FeAl in R-3m | EAM (force field) | unit-cell volume (hexagonal axes): 80.72 Å³ | number of formula units Z: 3
Ga2S2Se2Zn in P-42m, No. 111 | r2SCAN+rVV10 | unit-cell volume: 307.7 Å³ | number of formula units Z: 2